Calculated properties

formula	symmetry	theory	root-mean-square Fermi velocity [×10⁶ m/s]	ω$_{log}$ [meV]	λ-weighted rms phonon frequency √⟨ω²⟩ [meV]	λ⟨(ħω)²⟩ [meV²]	energy below which phonons contribute 50% of the EPC constant λ [meV]	highest phonon energy ħω_max [meV]
Y$_{4}$ZrN$_{5}$	I4/m	DFT-r2SCAN	0.78	33	42	610	42	71
La3Mg3Pt2Cu	P-62m	DFT-r2SCAN	0.41	10	13	79	9.7	32